Simulation summary

ScHfPd$_{2}$Al$_{4}$ in Amm2, #38
functional: r2SCAN
electrons per atom (filled shells, Sc 3d): 1.8
band centre from the Fermi level (filled shells, Sc 3d): -1.94 eV
electrons per atom (filled shells, Hf 5d): 3.0
band centre from the Fermi level (filled shells, Hf 5d): -2.25 eV
electrons per atom (filled shells, Pd 4d): 9.3
band centre from the Fermi level (filled shells, Pd 4d): -4.28 eV

Zr$_{4}$Ti$_{2}$Zn$_{3}$C$_{3}$ in C2/c, #15
functional: r2SCAN
electrons per atom (filled shells, C 2p): 3.3
band centre from the Fermi level (filled shells, C 2p): -3.17 eV

NaBiCr2O8 in I-4m2
functional: r2SCAN
electrons per atom (filled shells, Bi 6s): 1.8
band centre from the valence band top (filled shells, Bi 6s): -7.35 eV
electrons per atom (filled shells, Bi 6p): 1.0
band centre from the valence band top (filled shells, Bi 6p): -3.97 eV
electrons per atom (filled shells, Cr 3d): 3.9
band centre from the valence band top (filled shells, Cr 3d): -3.52 eV

Ta$_{5}$Mn$_{6}$Al in Immm, #71
functional: r2SCAN
electrons per atom (filled shells, Ta 5d): 4.0
band centre from the Fermi level (filled shells, Ta 5d): -2.71 eV
electrons per atom (filled shells, Mn 3d): 6.0
band centre from the Fermi level (filled shells, Mn 3d): -1.77 eV
electrons per atom (filled shells, Al 3p): 2.5
band centre from the Fermi level (filled shells, Al 3p): -3.33 eV

LaCuPb in P6$_{3}$/mmc, #194
functional: r2SCAN
electrons per atom (filled shells, La 5d): 2.0
band centre from the Fermi level (filled shells, La 5d): -2.23 eV
electrons per atom (filled shells, La 4f): 0.2
band centre from the Fermi level (filled shells, La 4f): -1.50 eV
electrons per atom (filled shells, Cu 3d): 9.7
band centre from the Fermi level (filled shells, Cu 3d): -3.04 eV

ordered SrSn$_{0.5}$Ge$_{0.5}$Te$_{2}$ in P2/m, #10
functional: r2SCAN+rVV10
electrons per atom (filled shells, Sn 5s): 1.9
band centre from the valence band top (filled shells, Sn 5s): -5.39 eV
electrons per atom (filled shells, Sn 5p): 1.8
electrons per atom (filled shells, Ge 4s): 2.0
band centre from the valence band top (filled shells, Ge 4s): -7.00 eV
electrons per atom (filled shells, Ge 4p): 1.9

SnVO$_{2}$ in C2/m, #12
functional: r2SCAN+U
electrons per atom (filled shells, O 2p): 5.0
band centre from the Fermi level (filled shells, O 2p): -4.95 eV

C$_{16}$H$_{18}$NO$_{3}$P in P$\bar{1}$, #2
functional: r2SCAN+rVV10
electrons per atom (filled shells, C 2p): 2.9
band centre from the valence band top (filled shells, C 2p): -4.47 eV
electrons per atom (filled shells, H 1s): 0.7
band centre from the valence band top (filled shells, H 1s): -5.10 eV
electrons per atom (filled shells, P 3p): 1.1
band centre from the valence band top (filled shells, P 3p): -6.39 eV

Ac(OH)3 in P63/m
functional: r2SCAN
electrons per atom (filled shells, H 1s): 0.3
band centre from the valence band top (filled shells, H 1s): -4.94 eV

SrAgAuZn$_{2}$ in Imm2, #44
functional: r2SCAN
electrons per atom (filled shells, Ag 4d): 9.9
band centre from the Fermi level (filled shells, Ag 4d): -4.99 eV
electrons per atom (filled shells, Au 5d): 9.8
band centre from the Fermi level (filled shells, Au 5d): -4.74 eV
electrons per atom (filled shells, Zn 3d): 10
band centre from the Fermi level (filled shells, Zn 3d): -7.47 eV

BaGdO$_{3}$ in Imma, #74
functional: r2SCAN
electrons per atom (filled shells, Ba 5p): 5.9
band centre from the Fermi level (filled shells, Ba 5p): -10.70 eV
electrons per atom (filled shells, Gd 5d): 1.4
band centre from the Fermi level (filled shells, Gd 5d): -2.24 eV
electrons per atom (filled shells, Gd 4f): 7.0
band centre from the Fermi level (filled shells, Gd 4f): -2.46 eV

Dy4Ni10Ga21 in C2/m
functional: r2SCAN
electrons per atom (filled shells, Ga 4p): 2.2
band centre from the Fermi level (filled shells, Ga 4p): -3.84 eV